With PBEsol, we obtain for CoTi2 (space group Fm-3m) a unit cell volume of 186.4 Å³, a number of atoms in the cell of 12 and a volume per atom of 15.53 Å³.
With LDA, we obtain for V2CuSi (space group P4/mmm) a unit cell volume (Z = 1) of 47.77 Å³.
With r2SCAN, we obtain for Nb2S (space group C2/m, no. 12) a unit cell volume (24 atoms) of 423.8 Å³.
With PBE+D3(BJ), we obtain for InTe (space group R3m, no. 160) a unit cell volume (hexagonal axes, 12 atoms) of 422.1 Å³.